{"formula": "orthorhombic V12PtAl3", "sg": "Pmmm", "xc": "r²SCAN", "N(E_F) [per eV per atom]": 1.09}
{"formula": "Sc4RhTe", "sg": "Pnma", "xc": "r²SCAN", "N(E_F) [per eV per atom]": 0.70}
{"formula": "monoclinic Hf2PtAs", "sg": "P2_1/m", "xc": "r²SCAN", "N(E_F) [per eV per atom]": 0.38}
{"formula": "Mg6Au5", "sg": "Immm", "xc": "r²SCAN", "N(E_F) [per eV per atom]": 0.30}
{"formula": "monoclinic Ba2Zn3Al", "sg": "Cm", "xc": "r²SCAN", "N(E_F) [per eV per atom]": 0.69}
{"formula": "monoclinic Y4PNSe2", "sg": "P2/m", "xc": "r²SCAN", "N(E_F) [per eV per atom]": 0.30}
{"formula": "tetragonal GdCoSi", "sg": "P4/nmm", "xc": "r²SCAN", "N(E_F) [per eV per atom]": 0.53}
{"formula": "rhombohedral La2Fe2Co15", "sg": "R-3m", "xc": "r²SCAN", "N(E_F) [per eV per atom]": 0.73}
{"formula": "monoclinic Ti4C2O", "sg": "C2/m", "xc": "r²SCAN", "N(E_F) [per eV per atom]": 0.41}
{"formula": "orthorhombic TiW", "sg": "Pmmn", "xc": "r²SCAN", "N(E_F) [per eV per atom]": 1.01}
{"formula": "orthorhombic Sc2Co3Ge5", "sg": "Cmc2_1", "xc": "r²SCAN", "N(E_F) [per eV per atom]": 0.45}
{"formula": "orthorhombic Sr2Pd5Ga3", "sg": "Ibam", "xc": "r²SCAN", "N(E_F) [per eV per atom]": 0.40}
{"formula": "rhombohedral Tl2FeRhO6", "sg": "R3", "xc": "r2SCAN+U", "N(E_F) [per eV per atom]": 0.025}
{"formula": "CrNiPd3", "sg": "C2/c", "xc": "r²SCAN", "N(E_F) [per eV per atom]": 1.01}
{"formula": "tetragonal Sc3PdO", "sg": "I4/mcm", "xc": "r²SCAN", "N(E_F) [per eV per atom]": 0.84}
{"formula": "Rb2Po5", "sg": "C2/m", "xc": "r2SCAN+rVV10", "N(E_F) [per eV per atom]": 0.062}